Computed values

Zn2GaAl3O8 in R-3m, no. 166, under biaxial strain of +2.4% in the (0001) plane, other dimensions fixed by r²SCAN+D4 -> calculated direct band gap 3.994 eV
CaAl2Te4(100) surface in I422, no. 97, film thickness 16.0 Å by sX-LDA -> calculated direct band gap 1.961 eV